Calculated properties

[r²SCAN] Tl₂Hg₃Se₄ in C2/c: conventional cell volume (36 atoms) = 1054 Å³
[r²SCAN] AlCu in Pmma: conventional cell volume (4 atoms) = 51.96 Å³
[r²SCAN] YBiS₃ in C2/m: conventional cell volume (Z = 4) = 544.0 Å³
[GGA-PBEsol] Li₂InAs in P4/mmm: conventional cell volume (4 atoms) = 69.40 Å³
[BLYP] zircon-type LuVO4 in I41/amd: conventional cell volume = 323.0 Å³, number of formula units Z = 4
[SCAN] NbV in Pm3̄m: conventional cell volume (Z = 1) = 31.01 Å³
[r²SCAN] Th4TiN5 in Immm: conventional cell volume = 320.8 Å³, number of atoms in the cell = 20, volume per atom = 16.04 Å³
[HSEsol] Ag₂TeSe₂S in Cmc2₁: conventional cell volume (24 atoms) = 607.7 Å³
[CHGNet 0.3.0 (machine-learned potential)] La₂NiSnO₆ in P2₁/c: conventional cell volume = 266.0 Å³, number of formula units Z = 2
[GGA-PBEsol] Pb₃Si₃C₈ in R3m: conventional cell volume (hexagonal axes) = 541.9 Å³, number of formula units Z = 3
[r²SCAN] BaAgIn6 in P4/mmm: conventional cell volume = 222.3 Å³, number of formula units Z = 1
[MACE-MPA-0 (machine-learned potential)] Rb2Al2As2O in C2/m: conventional cell volume = 344.5 Å³, number of formula units Z = 2, volume per atom = 24.60 Å³
[LDA] TaMoRuPt in Pmmm: conventional cell volume (Z = 1) = 59.18 Å³
[optPBE-vdW] Cd₂SnO₃ in P3̄m1: conventional cell volume = 88.86 Å³, number of atoms in the cell = 6
[r²SCAN+U] AgTaWO₆ in Ima2: conventional cell volume = 556.2 Å³, number of atoms in the cell = 36
[GGA-PBEsol] ScTaCoZn in P4mm: conventional cell volume (4 atoms) = 61.91 Å³
[BEEF-vdW] B1 RbCl: conventional cell volume = 309.4 Å³, number of formula units Z = 4
[PET-OMat-S (machine-learned potential)] MnAl₄ in I4/m: conventional cell volume = 144.7 Å³, number of formula units Z = 2
[GGA-PBEsol] CaTi₂Ge₂O₉ in R3̄c: conventional cell volume (hexagonal axes) = 940.0 Å³, number of atoms in the cell = 84
[PET-MAD-S 1.6+D3(BJ) (machine-learned potential)] YNiSb in F4̄3m: conventional cell volume = 248.8 Å³, number of atoms in the cell = 12
[PBE+D3] InGaTe₂ in P6̄m2: conventional cell volume = 271.5 Å³, number of atoms in the cell = 8
[MS2] NaSc(SeO₃)₂ in Pnma: conventional cell volume = 574.8 Å³, number of formula units Z = 4
[SevenNet-l3i5 (machine-learned potential)] LaAlO₃ in P3m1: conventional cell volume (Z = 1) = 68.91 Å³, volume per atom = 13.78 Å³
[r²SCAN+rVV10] Hg₂Mo₃IBr₇ in P1̄: conventional cell volume (Z = 2) = 768.6 Å³
[r²SCAN+rVV10] Rb₃VO₃Se in R3c: conventional cell volume (hexagonal axes, 48 atoms) = 1178 Å³
[r²SCAN] In₂(BF₄)F in C2/m: conventional cell volume (32 atoms) = 527.0 Å³, volume per atom = 16.47 Å³
[PET-MAD-S 1.6 (machine-learned potential)] KAgGeF6 in F-43m: conventional cell volume (Z = 4) = 592.6 Å³
[r²SCAN] V₂O₅ in Pmma: conventional cell volume (Z = 2) = 158.9 Å³, volume per atom = 11.35 Å³
[r²SCANh] alpha-Ga₄GeO₈ in C2/m: conventional cell volume (Z = 2) = 279.5 Å³
[AM05] Ca2PdZn2 in C2/m: conventional cell volume (Z = 2) = 212.3 Å³
[LDA] ZrMoTe₄ in P6̄m2: conventional cell volume (Z = 1) = 154.9 Å³
[r²SCAN] PbLuCuSe₃ in Cmcm: conventional cell volume (24 atoms) = 565.2 Å³